Mg3SnSe4 (space group Pm-3m, no. 221) was studied in WC, where its unit-cell volume (8 atoms) equals 181.6 Å³. MgTaPtAu (space group I-4m2, no. 119) was studied in PET-OMat-S (machine-learned potential), where its unit-cell volume (Z = 8) equals 542.9 Å³. NbWTi2O8 (space group Pm, no. 6) was studied in DFT (r2SCAN), where its cell volume V (Z = 1) equals 131.5 Å³. Within DFT (LDA), pyrite lithium superoxide is found to have a unit cell volume (12 atoms) of 103.6 Å³ and a volume per atom of 8.632 Å³. NaO (space group P-6m2) was studied in hybrid DFT (HSE06), where its unit cell volume equals 50.76 Å³ and its number of atoms in the cell equals 4. Within DFT (r2SCAN), Cs4O(CO3) (space group Cmc21, no. 36) is found to have a unit-cell volume (Z = 4) of 938.2 Å³. Within DFT (PBEsol), γ-Ca2SiO4 (space group Pnma) is found to have a volume of the unit cell (Z = 4) of 382.0 Å³ and a volume per atom of 13.64 Å³. MgSnO2 (space group P4mm, no. 99) was studied in MACE-MPA-0+D3(BJ) (machine-learned potential), where its unit-cell volume equals 202.0 Å³, its number of formula units Z equals 3 and its volume per atom equals 16.83 Å³. Within r2SCAN+rVV10, FeAl15Sb12As4 (space group R3m, no. 160) is found to have a unit cell volume (hexagonal axes, 96 atoms) of 2629 Å³ and a volume per atom of 27.39 Å³. Within PBEsol+D3(BJ), Sb2Se2Te (space group R3m, no. 160) is found to have a cell volume V (hexagonal axes) of 407.4 Å³ and a number of atoms in the cell of 15. Within HSEsol, AlBAs2 (space group I-42d, no. 122) is found to have a conventional cell volume of 280.3 Å³, a number of formula units Z of 4 and a volume per atom of 17.52 Å³. Within DFT (PBEsol), NbCo4Ag5 (space group P4/mmm, no. 123) is found to have a conventional cell volume (10 atoms) of 143.4 Å³. Within revPBE+D3, (C2H8N)2(Br2)Br2 (space group Pbam, no. 55) is found to have a volume of the unit cell of 683.8 Å³ and a number of atoms in the cell of 52. Within rev-vdW-DF2, Mo3VTe8 (space group P-6m2, no. 187) is found to have a volume of the unit cell (12 atoms) of 303.0 Å³. Within r2SCAN+rVV10, C13H9AgN4O3 (space group Cc) is found to have a unit cell volume (120 atoms) of 1170 Å³ and a volume per atom of 9.750 Å³. Nb5C4N (space group R-3m, no. 166) was studied in OFR2, where its volume of the unit cell (hexagonal axes) equals 332.0 Å³ and its number of atoms in the cell equals 30. TiMnB (space group Fmmm, no. 69) was studied in DFT (PBEsol), where its unit cell volume (24 atoms) equals 240.0 Å³. Within r2SCAN-L, Li3Sc3Ag3Al2Ga (space group Imm2, no. 44) is found to have a unit cell volume (24 atoms) of 401.8 Å³. Ti3Ta2NbC6 (space group P-3m1) was studied in rSCAN, where its unit cell volume (12 atoms) equals 127.6 Å³ and its volume per atom equals 10.64 Å³. Within MACE-MPA-0 (machine-learned potential), Sc3PtMn2 (space group P4/mmm, no. 123) is found to have a unit cell volume of 105.3 Å³ and a number of formula units Z of 1. Within DFT (PBEsol), HfTi2NbN4 (space group P3m1, no. 156) is found to have a unit cell volume (Z = 1) of 81.07 Å³. Within DFT (r2SCAN), Ga2AlAsSe3 (space group Cm, no. 8) is found to have a unit cell volume (Z = 2) of 344.1 Å³. BaHfN2 (space group I-42d, no. 122) was studied in DFT (r2SCAN), where its unit cell volume equals 306.3 Å³ and its number of formula units Z equals 4. Nb3Mo (space group C2/m, no. 12) was studied in hybrid DFT (HSE06), where its unit cell volume (Z = 2) equals 137.2 Å³. CaInAs (space group P4/nmm, no. 129) was studied in DFT (r2SCAN), where its conventional cell volume equals 163.8 Å³, its number of formula units Z equals 2 and its volume per atom equals 27.30 Å³. SrAuSb (space group P-6m2, no. 187) was studied in HISS, where its unit-cell volume equals 254.3 Å³ and its number of atoms in the cell equals 9. C7H6Cl3NO3 (space group P212121, no. 19) was studied in r2SCAN+rVV10, where its cell volume (Z = 4) equals 910.4 Å³ and its volume per atom equals 11.38 Å³. Within MACE-MPA-0 (machine-learned potential), In2Al2N3As (space group P3m1, no. 156) is found to have a unit cell volume (Z = 1) of 128.2 Å³ and a volume per atom of 16.02 Å³. Within DFT (PBEsol), Li2HgSnS3Te (space group Cm, no. 8) is found to have a unit cell volume of 389.8 Å³ and a number of formula units Z of 2. NaK2AlF6 (space group Fm-3m) was studied in DFT (r2SCAN), where its unit-cell volume equals 528.3 Å³, its number of formula units Z equals 4 and its volume per atom equals 13.21 Å³. RbHgRuBr6 (space group P312, no. 149) was studied in r2SCAN+rVV10, where its unit cell volume equals 308.6 Å³ and its number of formula units Z equals 1. Within hybrid DFT (HSE06), TiMo5 (space group Cmmm) is found to have a cell volume (12 atoms) of 184.8 Å³.